Computed values

PBE predicts that tetragonal ReK₂F₄Cl₂ (No. 123) has a cell volume V of 201.4 Å³ and a number of atoms in the cell of 9.
r2SCAN+rVV10 gives orthorhombic SnHfS₃ (No. 62) a cell volume V of 473.6 Å³ and a number of atoms in the cell of 20.
r²SCAN predicts that trigonal NaHf₆TaC₆Bi₂ (No. 164) has a cell volume V (Z = 1) of 244.6 Å³.
r²SCAN predicts that tetragonal MnMoYSi₂ (No. 119) has a cell volume V of 171.4 Å³ and a number of formula units Z of 2.
r²SCAN predicts that orthorhombic PdSr₂Si₃ (No. 69) has a cell volume V (48 atoms) of 1111 Å³ and a volume per atom of 23.15 Å³.
PBE gives monoclinic Zn₂MgO₃ (No. 9) a cell volume V of 295.4 Å³, a number of formula units Z of 4 and a volume per atom of 12.31 Å³.
r²SCAN gives cubic LiBr (No. 221) a cell volume V of 43.65 Å³, a number of atoms in the cell of 2 and a volume per atom of 21.82 Å³.
HSE06 gives LiCuZnTe2 (P3m1) a cell volume V of 116.3 Å³, a number of formula units Z of 1 and a volume per atom of 23.26 Å³.
r²SCAN gives NaMgScMoO6 (P21) a cell volume V (Z = 2) of 214.8 Å³.
revPBE predicts that cubic W (No. 229) has a cell volume V (2 atoms) of 32.54 Å³ and a volume per atom of 16.27 Å³.
MACE-MPA-0 (machine-learned potential) predicts that trigonal Al₂YLaO₆ (No. 164) has a cell volume V (Z = 1) of 128.7 Å³ and a volume per atom of 12.87 Å³.
PBEsol predicts that orthorhombic YMg₃Te₄ (No. 65) has a cell volume V of 429.8 Å³ and a number of formula units Z of 2.